[r2SCAN+rVV10] Y4PtS2 (space group #63) (remark: the magnetic order is undecided): net moment = 0.43 μB/formula unit
[r²SCAN] MgC2 (magnesium acetylide) (space group #136): net moment per formula unit = 0.00 μB
[r2SCAN+rVV10] orthorhombic bismuth manganite: total magnetic moment per formula unit = 4.0 μB
[TM] InGeCrF6 (space group #143) (remark: another spin order may be lower): net magnetic moment = 3.00 μB/formula unit
[r²SCAN] Gd7Sc8RuO16 (space group #6) (remark: the magnetic order is undecided): total spin moment = 0.16 μB per formula unit
[GGA-PBEsol] Pb2TiFeO6 (space group #123) (remark: another spin order may be lower): magnetic moment per formula unit = 3.36 μB
[GGA-PBE] ScCu4In (space group F-43m): net moment = 0.00 μB/formula unit
[r2SCAN+rVV10] CaYGaGeO6 (space group #4): total magnetic moment = 0.00 μB/formula unit
[GGA-PBEsol] Ca3MgCd4Zn2 (space group #127): total spin moment = 0.00 μB per formula unit
[r2SCANh] BaCoRuH6 (space group #9): net moment per formula unit = 0.00 μB
[revTPSS] RuOs3 (space group #194): total spin moment per formula unit = 0.00 μB
[PBE+U] Zn2Cr2SiO7 (space group #113): net moment per formula unit = 0.00 μB
[r2SCAN+U] Cu2SiO4 (space group #148): total magnetic moment = 0.00 μB/formula unit
[r2SCAN+U] CoThO3 (space group #62): magnetic moment = 0.00 μB per formula unit
[r²SCAN] Be2(CO3)F2 (space group #35): total magnetic moment = 0.00 μB/formula unit
[r²SCAN] B2 FeRh (space group Pm-3m): net magnetic moment = 4.40 μB/formula unit
[r²SCAN] Ti2HgC (space group #194): net moment per formula unit = 0.00 μB
[r2SCAN+rVV10] Cs3CuO3 (space group #12): total magnetic moment per formula unit = 0.00 μB
[rev-vdW-DF2] Nb5Se2 (space group #139): total spin moment = 0.00 μB per formula unit
[r2SCAN+U+rVV10] KCuCoCl5 (space group C2/c): total spin moment = 0.00 μB/formula unit
[r²SCAN] RbCuInF6 (space group #74): total magnetic moment per formula unit = 0.00 μB
[GGA-PBEsol] AlNbCo6 (space group #123) (remark: another spin order may be lower): magnetic moment = 1.74 μB per formula unit
[r²SCAN] Li3MgB2C2 (space group #156): net magnetic moment = 0.00 μB per formula unit
[r²SCAN] LaRu2Ga2H (space group #123): net magnetic moment = 0.00 μB per formula unit
[r2SCAN+SOC] D019 MoCo3 (remark: other calculations of this phase find no net moment): total spin moment per formula unit = 1.90 μB
[HSE12s] MgMnIr2 (space group #166): total magnetic moment = 0.00 μB per formula unit
[GGA-PBEsol] NbCo2Sn (space group Fm-3m): net moment = 1.65 μB/formula unit
[r²SCAN] Pd14AuTe (space group #38): total spin moment = 2.39 μB/formula unit
[LDA] Na2LiMoF6 (space group #225) (remark: another spin order may be lower): magnetic moment = 3.0 μB per formula unit
[r2SCAN+rVV10] Ca3Sc2S5 (space group #194): magnetic moment per formula unit = 0.00 μB
[r2SCAN+rVV10] BaHgGeSe4 (space group #40): magnetic moment = 0.00 μB/formula unit
[r²SCAN] Ba2SrRuSe6 (space group #87) (remark: another spin order may be lower): total magnetic moment = 1.27 μB/formula unit